Calculated properties

Task: estimate the LDA result for GaIn2AsSb2 (Imm2, orthorhombic).
Answer: unit cell volume 354.0 Å³ and number of atoms in the cell 12

Task: estimate the PET-OMat-S (machine-learned potential) result for AgPS3 (C2/m, monoclinic).
Answer: unit cell volume 498.5 Å³, number of atoms in the cell 20 and volume per atom 24.93 Å³

Q: What does PBEsol give for AlRh2Ti (Fm-3m, cubic)?
A: The volume of the unit cell (16 atoms) is 221.5 Å³.

Q: What does r²SCAN give for CdB2SiO6 (R-3, rhombohedral)?
A: The volume of the unit cell (hexagonal axes, Z = 3) is 273.9 Å³ and the volume per atom is 9.131 Å³.

Task: estimate the r²SCAN result for Ga2Nb3LaB4 (P-6m2, hexagonal).
Answer: conventional cell volume 138.3 Å³ and number of formula units Z 1

Q: What does PBEsol give for VN (P63/mmc)?
A: The unit cell volume (4 atoms) is 33.72 Å³ and the volume per atom is 8.429 Å³.

Q: What does r²SCAN give for Al2TcLi (Fm-3m, cubic)?
A: The conventional cell volume (Z = 4) is 221.1 Å³.

Task: estimate the PBE result for AlAg2Co (R-3m, rhombohedral).
Answer: unit-cell volume (hexagonal axes, Z = 3) 188.0 Å³

Task: estimate the PBEsol result for In9LaCa2 (P4/mmm, tetragonal).
Answer: volume of the unit cell 302.8 Å³ and number of formula units Z 1

Q: What does MACE-MPA-0 (machine-learned potential) give for Ca2Cs2PAs (Pmma, orthorhombic)?
A: The unit cell volume is 423.7 Å³ and the number of atoms in the cell is 12.

Task: estimate the r²SCAN result for Al3FeY2 (R-3m, rhombohedral).
Answer: conventional cell volume (hexagonal axes, Z = 3) 349.9 Å³

Q: What does optB88-vdW give for MoWGeSi3 (Cm, monoclinic)?
A: The unit cell volume is 172.2 Å³ and the number of atoms in the cell is 12.

Task: estimate the r²SCAN result for Sn3Ni2Lu12 (I4/mmm, tetragonal).
Answer: unit cell volume (34 atoms) 855.8 Å³

Task: estimate the PET-OMat-S (machine-learned potential) result for Zn2IrRuScMg (P1, triclinic).
Answer: unit cell volume 187.5 Å³ and number of atoms in the cell 12

Q: What does MACE-MPA-0+D3(BJ) (machine-learned potential) give for C2N2O6S2 (C2/c, monoclinic) (remark: doubtful: it relaxed to a cell whose proportions differ from the given one's by over 8%)?
A: The conventional cell volume is 696.3 Å³ and the number of atoms in the cell is 48.

Q: What does r²SCAN give for TmSm3Na4S8 (R-3m, rhombohedral)?
A: The unit cell volume (hexagonal axes, Z = 3) is 1117 Å³ and the volume per atom is 23.27 Å³.

Task: estimate the r²SCAN result for La12Ag5In (Immm).
Answer: conventional cell volume (36 atoms) 1155 Å³

Q: What does HSE06 give for calcium nitride fluoride (Ca2NF) (Fd-3m, cubic)?
A: The unit cell volume is 989.9 Å³ and the number of formula units Z is 16.

Q: What does r²SCAN give for La12Co6In (Im-3)?
A: The cell volume is 1060 Å³, the number of formula units Z is 2 and the volume per atom is 27.90 Å³.

Task: estimate the rev-vdW-DF2 result for SnCdAgCuS2Te2 (C2, monoclinic).
Answer: unit cell volume (Z = 2) 447.9 Å³ and volume per atom 27.99 Å³

Q: What does r²SCAN give for ThCr4La11N20 (P422, tetragonal)?
A: The volume of the unit cell is 527.4 Å³ and the number of formula units Z is 1.

Task: estimate the PBEsol result for Cs4PI (R-3m, rhombohedral).
Answer: conventional cell volume (hexagonal axes) 965.8 Å³ and number of atoms in the cell 18

Q: What does rSCAN give for LaSc3B (Pm-3m, cubic)?
A: The unit-cell volume is 115.6 Å³ and the number of atoms in the cell is 5.

Task: estimate the r²SCAN result for Zn3Au4La (P4/mmm, tetragonal).
Answer: cell volume (Z = 1) 159.4 Å³

Q: What does HSE06 give for Al2GaNP2 (P3m1, trigonal)?
A: The unit-cell volume (6 atoms) is 101.0 Å³.

Q: What does PBEsol give for AuNa3O (Pm-3m, cubic)?
A: The cell volume is 94.08 Å³ and the number of formula units Z is 1.

Task: estimate the r²SCAN result for GaAlIn6P8 (Amm2, orthorhombic).
Answer: unit cell volume 644.8 Å³ and number of formula units Z 2

Q: What does r²SCAN give for Al3NiCuRu (P3m1, trigonal)?
A: The unit-cell volume is 76.00 Å³ and the number of formula units Z is 1.

Q: What does r²SCAN give for zincblende cadmium(II) sulfide (F-43m, cubic)?
A: The conventional cell volume (8 atoms) is 203.1 Å³ and the volume per atom is 25.38 Å³.

Task: estimate the PBE result for PbPd2 (P63/mmc, hexagonal).
Answer: unit-cell volume 464.7 Å³ and number of atoms in the cell 24

Task: estimate the PBEsol result for HfNbAlC (P-3m1).
Answer: unit cell volume 122.2 Å³, number of formula units Z 2 and volume per atom 15.28 Å³

Q: What does r2SCAN-L give for HfGa2MgO6 (R3, rhombohedral)?
A: The conventional cell volume (hexagonal axes, Z = 3) is 316.3 Å³.